r2SCAN run on CaAl4S7 (space group Pmn21) finished: elastic stiffness C44 = 12.8 GPa, elastic stiffness C55 = 15.2 GPa, elastic stiffness C66 = 17.4 GPa
HSE06 run on Rb3Ag2HgBr9 (space group P-3m1) finished: theoretical band gap = 0.0 eV
r2SCAN run on SrSbO2Cl (space group Cmcm) finished: average phonon frequency of the Sr atoms = 127 cm⁻¹, average phonon frequency of the Sb atoms = 174 cm⁻¹, average phonon frequency of the O atoms = 413 cm⁻¹, average phonon frequency of the Cl atoms = 132 cm⁻¹
r2SCAN run on Pb2(CO3)Br2 (space group P4/mbm) finished: r2SCAN band gap before spin-orbit correction = 3.24 eV
r²SCAN+rVV10 run on ZnO-Ga2O3-In2O3 glass (molar ratio 81.7:13:5.3) (remark: a learned potential made the glass) finished: harmonic phonon specific heat at 100 K = 0.227 J g⁻¹ K⁻¹, harmonic phonon specific heat at 150 K = 0.319 J g⁻¹ K⁻¹, harmonic phonon specific heat at 200 K = 0.389 J g⁻¹ K⁻¹, harmonic phonon specific heat at 250 K = 0.440 J g⁻¹ K⁻¹, harmonic phonon specific heat at 300 K = 0.476 J g⁻¹ K⁻¹, harmonic phonon specific heat at 400 K = 0.522 J g⁻¹ K⁻¹
r²SCAN with spin–orbit coupling run on AgGaCr4S8 (space group F-43m) finished: magnetocrystalline anisotropy coefficient = -0.043 MJ/m³
r2SCAN run on MgVRh2 (space group P4/mmm) finished: bulk resistivity times mean free path along the axis where the product is largest = 20.8 ×10⁻¹⁶ Ω m²
r2SCAN run on VWRu2 (space group P4/mmm) finished: electron occupation of the 3d subshell per vanadium atom = 3.8, V 3d-band center vs. EF (occupied states) = -3.11 eV, electron occupation of the 5d subshell per tungsten atom = 4.8, W 5d-band center vs. EF (occupied states) = -2.92 eV, electron occupation of the 4d subshell per ruthenium atom = 7.3, Ru 4d-band center vs. EF (occupied states) = -3.31 eV
r²SCAN+U run on SrMnF4 (space group I41/a) (remark: elastically unstable) finished: elastic stiffness C11 = 89.4 GPa, elastic stiffness C12 = 59.1 GPa, elastic stiffness C13 = 31.7 GPa, elastic stiffness C33 = 81.6 GPa, elastic stiffness C44 = 14.5 GPa, elastic stiffness C66 = -56.5 GPa
r²SCAN+rVV10 run on ScPaSe4 (space group C2/m) finished: theoretical direct band gap = 1.16 eV, theoretical E_gap with SO coupling = 1.02 eV
r²SCAN+rVV10 with independent particles and HSE06's gap, where absorption reaches 1 per μm run on MgCdTe2 (space group P-4m2) finished: photon energy at which the absorption coefficient reaches 1 μm⁻¹ = 2.40 eV
r2SCAN run on La2Au6Al (space group P-3m1) finished: theoretical E_gap with SO coupling = 0.00 eV